monoclinic CoNa4TeO6 (P2/c), T = 300 K / r2SCAN+U / Λ_median of heat-carrying phonons 30 nm / median speed of heat-carrying phonons 3.4 km/s / τ_median of heat-conducting phonons 7.6 ps
Mn-cordierite (Al4Mn2Si5O18), T = 600 K / r2SCAN+U / size of cubic forces relative to harmonic forces in per cent for classical thermal motion 19 / four-phonon share of heat-carrying phonon scattering in per cent 17 / percentage contribution of tunneling to thermal conductivity 35
Hf4AuGaN2 (P-6m2) / PET-MAD-S 1.6 (machine-learned potential) / Hill shear modulus 89.76 GPa / modulus of elasticity (Hill average) 226.4 GPa / second-order elastic constant C11 274.2 GPa / second-order elastic constant C12 82.09 GPa / second-order elastic constant C13 110.1 GPa / second-order elastic constant C33 268.9 GPa
monoclinic MgAm2B2O6 (C2/m) / r2SCAN / nearest-neighbour B–O distance 1.37 angstrom / nearest-neighbour Mg–O distance 2.07 angstrom / nearest-neighbour Am–O distance 2.60 angstrom
tetragonal Al4GaN2P3(100) surface (I-4m2), 3.6 Å thick film / HSE06 / theoretical smallest direct gap 2.091 eV
wurtzite-derived cadmium germanium nitride / r2SCAN + spin-orbit coupling / intrinsic carrier density at 900 K 1.3e+16 cm⁻³
tetragonal MnCu2SiS4 (I-42m), T = 600 K / r2SCAN / Λ_median of heat-carrying phonons 56 nm / median speed of heat-carrying phonons 2.7 km/s / τ_median of heat-conducting phonons 16 ps
monoclinic Bi5InHg2 (Cm) / the RPA on formation and cohesion (on r2SCAN's orbitals) / energy of formation from the elements within the RPA 0.08 eV per atom / cohesive energy in the random-phase approximation 1.90 eV per atom